According to SevenNet-0 (machine-learned potential), AsInO₄ (I-4, tetragonal) has a volume of the unit cell of 240.6 Å³ and a number of atoms in the cell of 12.